Simulation summary

Compound; Symmetry; Method; Remark; Result
magnesium metavanadate; C2/m; rSCAN; doubtful: this method may have relaxed the cell to another structure than the given one; "unit cell volume (18 atoms) 229.6 Å³; volume per atom 12.76 Å³"
delafossite CuAlO2; R-3m; r²SCAN+U; -; unit cell volume (hexagonal axes, 12 atoms) 118.8 Å³
UCu2P2O10; C2/m; DFT (PBEsol); -; "unit cell volume 392.3 Å³; number of atoms in the cell 30"
C4H6Cl10Ge4; P-1; rVV10; -; "unit cell volume 455.3 Å³; number of atoms in the cell 24; volume per atom 18.97 Å³"
Hf3V4N7; C2/m; MACE-MPA-0 (machine-learned potential); -; "unit cell volume (28 atoms) 287.6 Å³; volume per atom 10.27 Å³"
Ti3VTe6; R-3; r²SCAN+rVV10; -; "unit cell volume (hexagonal axes) 762.3 Å³; number of formula units Z 3"
TiIr; Cmmm; DFT (r2SCAN); -; "unit cell volume (8 atoms) 118.7 Å³; volume per atom 14.84 Å³"
Li2Mn3VO8; Cmc21; PBE+U; -; "unit cell volume 577.9 Å³; number of atoms in the cell 56"